Computed values

Pb2GeS4 in P2_1 | r2SCAN+rVV10 | conventional cell volume 352.2 Å³ | number of formula units Z 2
ZnPb3Se2Te2 in R3m | OFR2 | cell volume V (hexagonal axes) 685.3 Å³ | number of formula units Z 3
NbSi4C5 in I-4m2 | DFT-PBEsol | unit-cell volume (Z = 2) 221.4 Å³
Sb4Se3Te3 in Pm | PBE+D3(BJ) | volume of the conventional unit cell 584.3 Å³ | number of formula units Z 2 | volume per atom 29.22 Å³